Computed values

[r2SCAN+U] FrTi3F9 (space group C2/m): electronic density of states at the Fermi level N(EF) = 0.23 per eV per atom
[hybrid DFT (HSE06)] Rh3AgCu2Al2 (space group Pmmm): formation enthalpy = -0.56 eV atom⁻¹